{"formula": "LaCo₂Sb₂", "sg": "Fmmm, #69", "xc": "PBEsol+DMFT", "electronic heat capacity coefficient γ [mJ/(mol K²)]": 44.795}
{"formula": "SrNbNiAs₂", "sg": "I-4m2, #119", "xc": "PBEsol+DMFT", "electronic heat capacity coefficient γ [mJ/(mol K²)]": 11.940}
{"formula": "LaCoNiAs₂", "case": "(100)-oriented slab, thickness of about 8 Å, with substitution of the outermost La by Pr", "xc": "PBEsol+DMFT", "electronic heat capacity coefficient γ [mJ/(mol K²)]": 21.585}
{"formula": "MgTi₂O₄", "sg": "Cmcm, #63", "xc": "PBEsol+DMFT", "electronic heat capacity coefficient γ [mJ/(mol K²)]": 9.170}
{"formula": "GdFe₂Si₂", "sg": "I4/mmm, #139", "xc": "PBEsol+DMFT", "electronic heat capacity coefficient γ [mJ/(mol K²)]": 13.855}
{"formula": "Ti2ZnAl", "sg": "I4/mmm", "xc": "PBEsol+DMFT", "electronic heat capacity coefficient γ [mJ/(mol K²)]": 13.652}
{"formula": "Fe₅Al₄Si", "sg": "P4/mmm, #123", "case": "(110) face, film thickness 6.0 Å", "xc": "PBEsol+DMFT", "electronic heat capacity coefficient γ [mJ/(mol K²)]": 136.1}
{"formula": "TiPdAu", "sg": "I4mm", "case": "-3% uniaxial strain along [110]", "xc": "PBEsol+DMFT", "electronic heat capacity coefficient γ [mJ/(mol K²)]": 4.056}
{"formula": "W₂Co₃Cu", "sg": "R-3m, #166", "xc": "PBEsol+DMFT", "electronic heat capacity coefficient γ [mJ/(mol K²)]": 30.348}
{"formula": "G-phase MnAl₁₂", "case": "uniaxially strained by -1.5% along [111]", "xc": "PBEsol+DMFT", "electronic heat capacity coefficient γ [mJ/(mol K²)]": 7.63}
{"formula": "HfNb₃Co₈Cu₄", "sg": "Pm-3m, #221", "case": "in the unit cell of HfNb₃Co₈Al₄", "xc": "PBEsol+DMFT", "electronic heat capacity coefficient γ [mJ/(mol K²)]": 15.98}
{"formula": "Hf₂ZrTa₃Ti₆", "sg": "Cmmm, #65", "xc": "PBEsol+DMFT", "electronic heat capacity coefficient γ [mJ/(mol K²)]": 43.76}